Compound; Symmetry; System; Theory; Result
La2NiIn10; I4/mmm; -; r²SCAN; "interband imaginary permittivity ε″ at 0.5 eV 69; interband imaginary permittivity ε″ at 0.75 eV 41; interband imaginary permittivity ε″ at 1 eV 32; interband imaginary permittivity ε″ at 1.25 eV 38; interband imaginary permittivity ε″ at 1.5 eV 40; interband imaginary permittivity ε″ at 2 eV 26"
LaRhAs (lanthanum rhodium arsenide); I41md; (001) biaxial strain, ε = -2.25%; GGA-PBEsol; softest optical mode frequency at q = 0 (negative if unstable) 72.35 cm^-1
K4P21I; Cmcm; -; r²SCAN+rVV10; "ratio of bulk modulus to shear modulus 1.66; longitudinal sound velocity 4.13 km s⁻¹; transverse sound velocity 2.38 km s⁻¹; vm 2.65 km s⁻¹; T_Debye 266 K; minimum lattice thermal conductivity 0.56 W/(m·K)"
Cu2MgV2O8 (copper magnesium vanadium oxide); C2/m; -; r²SCAN; calculated bandgap energy 1.38 eV